Simulation summary

orthorhombic Ca$_2$AgBiS$_4$ (Fmm2, No. 42), sulfur vacancy, Wyckoff position 8d at (0.24, 0, 0.71) by HSE06 (remark: further charges may be stable) => (2+/0) CTL above the VBM 0.67 eV, (2+/0) CTL below the CBM 0.64 eV
a-SiN$_{1.333}$, scandium atom occupying a silicon site, arithmetic mean over sites by r²SCAN (remark: the same calculation in HSE06 failed its lab check in oxides; a learned potential made the glass) => (0/-) CTL above the VBM 0.26 eV
rhombohedral CuGeAsS (R3m, No. 160), hydrogen interstitial by HSE06 => (+/0) CTL above the VBM 0.37 eV, (+/0) CTL below the CBM 0.02 eV
orthorhombic SiAs$_2$, sulfur atom occupying an arsenic lattice site, 4h site at (0.05, 0.89, 0.5) by r²SCAN+rVV10 with HSE06 band edges (remark: further charges may be stable) => (+/-) CTL above the VBM 1.36 eV, (+/-) CTL below the CBM 0.13 eV
c-In$_2$O$_3$, tungsten atom occupying an indium lattice site by HSE06 (remark: at or just beyond a band edge in HSE06) => (3+/2+) CTL above the VBM 2.62 eV, (3+/2+) CTL below the CBM -0.01 eV
kesterite Ag$_2$ZnSiSe$_4$, fluorine atom occupying a selenium lattice site by HSE06 => (+/0) CTL above the VBM 1.95 eV, (+/0) CTL below the CBM 0.02 eV
CaBi6V4O20 (P-1), O vacancy, site 2i at 0.06 0.81 0.42 by r²SCAN with HSE06 band edges (remark: further charges may be stable) => (2+/+) CTL above the VBM 3.08 eV, (2+/+) CTL below the CBM 0.90 eV, (+/0) CTL above the VBM 3.34 eV, (+/0) CTL below the CBM 0.64 eV
orthorhombic HfO$_2$ (Pca2$_1$, No. 29), strontium-tantalum pair (Sr$_{Hf}$–Ta$_{Hf}$) by PBE0 (remark: some electrons of Sr_Hf–Ta_Hf(-4) may be the host's own) => (2-/4-) CTL above the VBM 5.84 eV
cubic ordered Cd$_{0.25}$Zn$_{0.75}$S (P$\bar{4}$3m, No. 215), sulfur antisite on the zinc site by HSE06 (remark: further charges may be stable) => (+/0) CTL above the VBM 0.61 eV, (+/0) CTL below the CBM 2.33 eV, (0/2-) CTL above the VBM 2.23 eV, (0/2-) CTL below the CBM 0.71 eV
triclinic BaV$_8$O$_{21}$ (P$\bar{1}$, No. 2), vanadium vacancy, Wyckoff site 2i, x = 0.46, y = 0.18, z = 0.08 by r²SCAN with HSE06 band edges (remark: further charges may be stable) => (+/-) CTL above the VBM 0.78 eV, (+/-) CTL below the CBM 1.64 eV
orthorhombic Ba$_2$CaPd$_3$O$_6$ (Fmmm, No. 69), palladium antisite on the calcium site by HSE06 => (+/0) CTL above the VBM 0.08 eV, (+/0) CTL below the CBM 2.98 eV, (0/-) CTL above the VBM 1.37 eV, (0/-) CTL below the CBM 1.69 eV, (-/2-) CTL above the VBM 2.43 eV, (-/2-) CTL below the CBM 0.63 eV
orthorhombic CaGa$_2$S$_4$ (Fddd, No. 70), calcium vacancy, at (0.12, 0.12, 0.62) on the 8b Wyckoff position by HSE06 => (2+/0) CTL above the VBM 0.68 eV, (2+/0) CTL below the CBM 3.27 eV, (0/2-) CTL above the VBM 1.11 eV, (0/2-) CTL below the CBM 2.84 eV
cubic AlAs, vanadium atom occupying an aluminum lattice site by HSE06 => (0/-) CTL above the VBM 1.70 eV, (0/-) CTL below the CBM 0.40 eV
baddeleyite TiO$_2$, silicon atom occupying a titanium lattice site by HSE06 => (2+/+) CTL above the VBM 0.39 eV, (2+/+) CTL below the CBM 3.45 eV, (+/0) CTL above the VBM 0.72 eV, (+/0) CTL below the CBM 3.11 eV
molybdite (MoO$_3$), chlorine atom occupying an oxygen lattice site, Wyckoff site 4c, atomic coordinates 0.23, 0.25, 0.03 by HSE06 (remark: further charges may be stable) => (+/0) CTL above the VBM 2.39 eV, (+/0) CTL below the CBM 1.16 eV
tetragonal B$_2$AsP (P$\bar{4}$m2, No. 115), arsenic antisite on the boron site by HSE06 => (2+/+) CTL above the VBM 0.92 eV, (2+/+) CTL below the CBM 0.88 eV, (+/0) CTL above the VBM 1.40 eV, (+/0) CTL below the CBM 0.40 eV
monoclinic BaB$_2$Se$_4$ (Cc, No. 9), beryllium atom occupying a boron lattice site, position 4a, x/a = 0.08, y/b = 0.48, z/c = 0.91 by HSE06 (remark: further charges may be stable) => (0/-) CTL above the VBM 0.39 eV, (0/-) CTL below the CBM 2.53 eV
monoclinic Ag$_2$HgGeS$_4$ (Pc, No. 7), lanthanum atom occupying a mercury lattice site by DD-RSH-CAM => (+/0) CTL above the VBM 1.93 eV, (+/0) CTL below the CBM 0.01 eV
triclinic LiGeSe$_2$ (P$\bar{1}$, No. 2), antimony atom occupying a selenium lattice site, Wyckoff site 2i, x = 0.29, y = 0.78, z = 0.4 by HSE06 (remark: further charges may be stable) => (0/-) CTL above the VBM 1.10 eV, (0/-) CTL below the CBM 0.96 eV
orthorhombic Ag$_2$SnTeSe$_2$ (Cmc2$_1$, No. 36), silver vacancy by r²SCAN+rVV10 with HSE06 band edges => (0/-) CTL above the VBM 0.07 eV, (0/-) CTL below the CBM 0.68 eV
monoclinic SrGa$_2$O$_4$ (P2$_1$/c, No. 14), oxygen vacancy, 4e (0.23, 0.75, 0.29) by DD-RSH-CAM (remark: further charges may be stable) => (2+/0) CTL above the VBM 4.35 eV, (2+/0) CTL below the CBM 2.59 eV
tetragonal LaCuOSe (P4/nmm, No. 129), fluorine atom occupying a selenium lattice site by HSE06 => (+/-) CTL above the VBM 1.22 eV, (+/-) CTL below the CBM 1.50 eV
cubic Cs$_2$GeCl$_6$ (Fm$\bar{3}$m, No. 225), hydrogen interstitial by r²SCAN+rVV10 with HSE06 band edges => (+/0) CTL above the VBM 2.65 eV, (+/0) CTL below the CBM 0.81 eV, (0/-) CTL above the VBM 3.11 eV, (0/-) CTL below the CBM 0.35 eV
monoclinic B$_4$C (Cm, No. 8), arsenic atom occupying a carbon lattice site, position 2a, x/a = 0.2, y/b = 0, z/c = 0.99 by HSE06 => (+/-) CTL above the VBM 3.19 eV, (+/-) CTL below the CBM 0.60 eV
cubic RhSbSe (P2$_1$3, No. 198), bromine atom occupying a selenium lattice site by r²SCAN with HSE06 band edges (remark: further charges may be stable) => (+/0) CTL above the VBM 1.14 eV, (+/0) CTL below the CBM 0.05 eV
triclinic C$_9$H$_{10}$N$_4$S$_2$ (P$\bar{1}$, No. 2), oxygen atom occupying a nitrogen lattice site, Wyckoff site 2i, x = 0.39, y = 0.29, z = 0.87 by HSE06 => (+/0) CTL above the VBM 2.14 eV, (+/0) CTL below the CBM 2.07 eV, (0/-) CTL above the VBM 2.26 eV, (0/-) CTL below the CBM 1.95 eV
a-Zr$_2$Al$_2$O$_7$, hydrogen interstitial, arithmetic mean over sites by HSE06 (remark: this method failed its lab check; a learned potential made the glass; the carrier often lies away from the defect) => (+/0) CTL above the VBM 4.56 eV, (+/0) CTL below the CBM 0.71 eV, (0/-) CTL above the VBM 2.88 eV, (0/-) CTL below the CBM 2.39 eV
tetragonal MgGa$_2$GeN$_4$ (I$\bar{4}$2m, No. 121), germanium vacancy by r²SCAN with HSE06 band edges (remark: further charges may be stable) => (2-/3-) CTL above the VBM 3.35 eV, (2-/3-) CTL below the CBM 0.08 eV
rhombohedral K$_4$ZnAs$_2$ (R$\bar{3}$m, No. 166), arsenic antisite on the zinc site by HSE06 => (+/0) CTL above the VBM 0.45 eV, (+/0) CTL below the CBM 0.98 eV
Hf2N2S (Immm), S on N's site by HSE06 => (+/0) CTL above the VBM 2.79 eV, (+/0) CTL below the CBM 0.41 eV, (0/-) CTL above the VBM 2.84 eV, (0/-) CTL below the CBM 0.36 eV, (-/2-) CTL above the VBM 2.91 eV, (-/2-) CTL below the CBM 0.29 eV
Ba5Ta4O15 (P-3m1), W on Ta's site, site 2c at 0 0 0.31 by r²SCAN with HSE06 band edges (remark: further charges may be stable) => (+/0) CTL above the VBM 3.67 eV, (+/0) CTL below the CBM 0.86 eV
wurtz-stannite AgCd$_2$GaS$_4$, sulfur vacancy, at (0.23, 0.67, 0.61) on the 4b Wyckoff position by DD-RSH-CAM (remark: further charges may be stable) => (2+/0) CTL above the VBM 1.56 eV, (2+/0) CTL below the CBM 1.26 eV